Computed values

| crystal | symmetry | functional | result |
|---|---|---|---|
| (CH4N2)(C2N2S4) | P1 | r2SCAN+D4 | unit-cell volume (15 atoms) 232.7 Å³ |
| BaReO3Cl3 | P2_1 | r2SCAN+rVV10 | cell volume (16 atoms) 348.8 Å³ |
| SnZn4Te5 | R-3m | PBEsol | unit cell volume (hexagonal axes) 723.5 Å³; number of formula units Z 3 |
| τ-boride Zr2Co21B6 | - | r²SCAN | cell volume V (116 atoms) 1172 Å³ |
| platinum diarsenide | P-3m1 | PBE | unit cell volume 56.97 Å³; number of atoms in the cell 3; volume per atom 18.99 Å³ |
| LaMnO(BO3) | Pnma | r²SCAN | cell volume V (28 atoms) 340.8 Å³; volume per atom 12.17 Å³ |
| YSc2S3 | P-3m1 | PBEsol | unit-cell volume (Z = 1) 108.8 Å³ |
| AgAl3 | P2_1/m | EAM (force field) | cell volume (Z = 2) 133.1 Å³ |